Computed values

According to r²SCAN+rVV10 with HSE06 band edges, Bi vacancy in Bi2Se3 [C2/m] (site 4i at 0.02 0 0.29) has a (3+/+) defect level above the top of the valence band of 0.28 eV, a (3+/+) defect level below the bottom of the conduction band of 0.57 eV, a (+/3-) defect level above the top of the valence band of 0.59 eV and a (+/3-) defect level below the bottom of the conduction band of 0.25 eV.
At the r²SCAN with HSE06 band edges level, interstitial Pt in IGZO (ZnInGaO₄) [R3m, no. 160] (remark: further charges may be stable) shows a ZPL (e⁻ capture at q = +4) of 1.72 eV.
According to GGA-PBEsol, LaScNi₂Sn₂ [P-3m1, no. 164] has a formation enthalpy of -0.7 eV/atom.
According to r²SCAN, WIr₂Zn [P4/mmm, no. 123] has a worst-axis ρ0λ of 10.3 ×10⁻¹⁶ Ω m².
At the r²SCAN level, Sc₆Cu₂Au [Immm, no. 71] shows a Sc 3d PDOS at EF (states/eV/Sc atom) of 0.85, a Cu 3d PDOS at EF (states/eV/Cu atom) of 0.074 and an Au 5d PDOS at EF (states/eV/Au atom) of 0.080.
At the r²SCAN+rVV10 level, VS3 [P21/m] shows a hole DOS effective mass of 2.2 m₀, a valence band effective density of states Nv at room temperature of 8e+19 per cm³ and an energy offset ΔE to the next same-spin valence band of 0.28 eV.
At the DFT-LDA level, T′-La2CuO4 [I4/mmm] (remark: doubtful: it includes the strain energy of another functional's geometry) shows a formation enthalpy of -2.9 eV/atom.
According to r²SCAN, CaAu₂InGa [P4/nmm, no. 129] has a calculated band-gap energy of 0.0 eV.
At the r²SCAN+rVV10 level, Mg₂(PO₄)Cl [Pna2₁, no. 33] shows a K0 of 85 GPa.
According to r²SCAN, the (11-20) surface of Ti4Os5Ge [R-3m] has a surface formation energy of 2.9 J/m^2.
At the r²SCAN level, Ca₂NiIrSb₂ [Ibam, no. 72] shows a main component Vzz of the EFG tensor at Ca of -1.38 ×10²¹ V/m², an EFG asymmetry parameter η at the Ca site of 0.36, a size of the Ca NMR quadrupolar coupling CQ of 1.36 MHz, a highest-frequency Ca NQR line of 0.288 MHz, a main component Vzz of the EFG tensor at Ni of 4.00 ×10²¹ V/m² and an EFG asymmetry parameter η at the Ni site of 0.44.
At the r²SCAN level, NbFeP [Pnma, no. 62] shows a plasma frequency ωp of 1.81 eV, a root-mean-square Fermi velocity of 2.51 ×10⁵ m/s, a λ × ρ0 of 38.5 ×10⁻¹⁶ Ω m², a minimum plasma frequency of 1.56 eV, a Drude plasma energy (maximum over directions) of 2.03 eV and a product of bulk resistivity and mean free path (ρ0λ) along the optimal axis of 31.3 ×10⁻¹⁶ Ω m².
At the r²SCAN level, V2CrMn [F-43m] shows a small-sphere absorption in water over the 400–700 nm range of 8.8 μm²/μm³ and a small-sphere absorption in water over the 700–1350 nm range of 4.4 μm²/μm³.
According to r²SCAN, LaYAg₂Sn₂ [P3m1, no. 156] has a worst-axis ρ0λ of 192 ×10⁻¹⁶ Ω m².
According to r²SCAN with HSE06 band edges, a Zn-on-W antisite defect in monoclinic strontium zinc tungstate (remark: further charges may be stable; The perfect crystal gains by a distortion that a defect or a carrier set off in another calculation, so it is probably unstable at 0 K, and these numbers are for the undistorted form) has a (-/2-) defect level above the top of the valence band of 1.54 eV and a (-/2-) defect level below the bottom of the conduction band of 3.04 eV.
According to DFT-LDA, Au₂CO₃ [P2₁/m, no. 11] has a harmonic average of the effective mass of holes over crystal directions of 1.619 m₀.
At the r²SCAN+U level, Bi₂NiTeO₈ [Cmmm, no. 65] (remark: has imaginary modes; may be too low, without LO-TO splitting) shows a frequency of the highest phonon mode of 683 cm-1.
At the r²SCAN level, ZnTi2Se4 [Fd-3m] shows a density of states at the Fermi level of 0.44 per eV per atom.
According to r²SCAN with HSE06 band edges, an O vacancy defect in Ba₄RhSbO₈ [Cmmm, no. 65] (lattice site 4j, frac. coords. 0 0.35 0.5, grown under conditions where the defect forms most readily) has a formation energy in the 0 charge state with the Fermi level at the valence band maximum of 1.69 eV.
According to rVV10, a nanosheet of PdTeO₃ [P2₁/m, no. 11] (1L nanosheet) has a cleaving energy of 0.9 J/m^2.
At the r²SCAN level, a neutral Sn vacancy in La3AgSnS7 [P63] (Sn-rich) (remark: ends as S on Sn's site beside a vacancy of S) shows a formation enthalpy of 3.8 eV.
According to r²SCAN+rVV10, NH4NO3 [P-421m] has a main component Vzz of the EFG tensor at H of 2.92 ×10²¹ V/m², an EFG asymmetry parameter η at the H site of 0.02, a size of the H NMR quadrupolar coupling CQ of 0.202 MHz and a highest-frequency H NQR line of 0.152 MHz.
According to r²SCAN+rVV10 with HSE06 band edges, a tetragonal ZnGeP₂(110)/monoclinic ZrSe₃(001) heterostructure has a band offset VBM(film) − VBM(substrate) of 0.37 eV and a band offset CBM(film) − CBM(substrate) of 1.29 eV.
According to r²SCAN+U, VSiF₆ [R-3, no. 148] (calculated at 300 K) has a lattice thermal conductivity along the a axis within a single 100 nm grain of 5.7 W m⁻¹ K⁻¹, a κL along b in a single 100 nm grain of 5.7 W m⁻¹ K⁻¹ and a lattice contribution to the thermal conductivity along c within one grain of size 100 nm of 7.2 W m⁻¹ K⁻¹.
According to r²SCAN+rVV10, Sr₃InP [C2/m, no. 12] has an elastic stiffness constant C11 of 39.6 GPa, an elastic stiffness constant C12 of 14.4 GPa, an elastic stiffness constant C13 of 19.6 GPa, an elastic stiffness constant C22 of 70.4 GPa, an elastic stiffness constant C23 of 11.2 GPa and an elastic stiffness constant C33 of 41.6 GPa.
According to Stillinger-Weber (force field), Cd2Hg5S4Se3 [R3m] has a shear modulus (VRH average) of 25.47 GPa, a VRH Young's modulus of 66.98 GPa, an elastic stiffness coefficient c11 of 97.38 GPa, an elastic stiffness coefficient c12 of 43.13 GPa, an elastic stiffness coefficient c13 of 40.30 GPa and an elastic stiffness coefficient c33 of 100.9 GPa.
At the r²SCAN+rVV10 level, Cu2Sb2S5 [C2/m] shows a reflectivity (450 nm) of 36 %, a reflectivity (550 nm) of 32 %, a reflectivity (633 nm) of 30 % and a reflectivity (650 nm) of 30 %.
According to r²SCAN, NaLiCa₂F₆ [R3, no. 146] has an in-plane (ab) electron effective mass of 0.63 m₀ and an electron effective mass along [001] of 0.61 m₀.
According to r²SCAN+rVV10 with HSE06 band edges, a Te vacancy defect in ordered ZnTe₀.₅Se₀.₅ [I-42d, no. 122] has a no-phonon line energy for hole trapping by the defect in charge state +1 of 1.47 eV, an E_rel (h⁺ capture at q = +1) of 0.99 eV, a mean phonon energy Eph for capture of a hole by the +1 charge state of 13 meV, a lower limit on the Huang–Rhys factor for hole capture by a center of charge +1 of 75.8 and a classical barrier for nonradiative hole capture in charge state +1 of 0.06 eV.
According to r²SCAN, K3NbF8 [P63mc] has an occupation n_3p per K atom of 6.0, a centre of gravity of the occupied K 3p states with respect to the top of the valence band of -10.70 eV, an occupation n_4d per Nb atom of 2.1, a centre of gravity of the occupied Nb 4d states with respect to the top of the valence band of -5.42 eV, an occupation n_2p per F atom of 5.6 and a centre of gravity of the occupied F 2p states with respect to the top of the valence band of -3.33 eV.
According to r²SCAN, MgNiAs [Pnma, no. 62] has an atomic volume of 15 Å³ per atom.
According to WC, Pt2NiGe [Fmmm] (remark: doubtful: the average over energy may be far from the value at the Fermi level itself, and can even change the other way) has an electronic density of states near the Fermi level (within about 0.2 eV) of 0.386 states/eV per atom.